Computed values

* Sb2 Te5 [No. 43]: DFT (PBEsol) (remark: without LO-TO splitting) highest Γ-point phonon frequency 180 cm-1